{"formula": "tetragonal CsAgPb2Br6", "sg": "P4/mmm", "xc": "PET-OMAD-S (machine-learned potential)", "conventional cell volume [Å³]": 387.5, "number of formula units Z": 1}
{"formula": "monoclinic In2PaBr6", "sg": "P2_1/c", "xc": "r2SCAN+rVV10", "cell volume V [Å³]": 623.7, "number of formula units Z": 2}
{"formula": "Si3Ge2Sn", "sg": "P3m1", "xc": "SCAN+rVV10", "volume of the conventional unit cell [Å³]": 137.0, "number of formula units Z": 1}
{"formula": "La2NiN2", "sg": "I4/mmm", "xc": "r2SCAN+rVV10", "volume of the conventional unit cell [Å³]": 168.4, "number of formula units Z": 2, "volume per atom [Å³]": 16.84}
{"formula": "Mo4S4SeTe3", "sg": "Pm", "xc": "PBE+D3(BJ)", "unit cell volume [Å³]": 246.7, "number of formula units Z": 1}
{"formula": "monoclinic As2OSe2", "sg": "C2/m", "xc": "r2SCAN+D3(BJ)", "cell volume V [Å³]": 417.6, "number of atoms in the cell": 20}
{"formula": "monoclinic Ti3WAl4", "sg": "C2", "xc": "r2SCAN", "volume of the unit cell (Z = 2) [Å³]": 252.0}
{"formula": "Ba3Fe2O7", "sg": "Cmce", "xc": "HSE06", "unit cell volume (Z = 4) [Å³]": 676.8}
{"formula": "rhombohedral MgCoZr(PO4)3", "sg": "R3c", "xc": "r2SCAN+U", "cell volume (hexagonal axes, Z = 6) [Å³]": 1362}
{"formula": "monoclinic HfV2TiSi8", "sg": "Cm", "xc": "PBEsol", "conventional cell volume [Å³]": 332.2, "number of atoms in the cell": 24}
{"formula": "SnPb5Si2", "sg": "I-4", "xc": "PET-OMat-S (machine-learned potential)", "unit-cell volume [Å³]": 576.5, "number of atoms in the cell": 16}
{"formula": "pyrochlore lutetium stannate", "xc": "HSE06", "cell volume [Å³]": 1093, "number of atoms in the cell": 88}
{"formula": "tetragonal Mg4NbRh5", "sg": "P4/mmm", "xc": "PET-OMAD-S (machine-learned potential)", "cell volume V (10 atoms) [Å³]": 149.3, "volume per atom [Å³]": 14.93}
{"formula": "tetragonal CoNiCu2", "sg": "I-4m2", "xc": "EAM (force field)", "unit cell volume [Å³]": 91.01, "number of atoms in the cell": 8}
{"formula": "ZrCO4", "sg": "I41/amd", "xc": "PET-OMAD-S (machine-learned potential)", "volume of the conventional unit cell [Å³]": 223.1, "number of formula units Z": 4}
{"formula": "rhombohedral In2GaAlO6", "sg": "R3", "xc": "WC", "volume of the conventional unit cell (hexagonal axes) [Å³]": 323.0, "number of atoms in the cell": 30}